Computed values

Li6O(PO4)Cl [F-43m] by GW (G0W0@r2SCAN) → computed least direct gap 9.01 eV, quasiparticle weight at valence top 0.80, quasiparticle weight at conduction bottom 0.86
BaLa2Sc2O7 [P42/mnm], La on Ba's site by r2SCAN with HSE06 band edges (remark: further charges may be stable) → unpaired electrons (charge +1) 0.00, unpaired electrons (charge 0) 1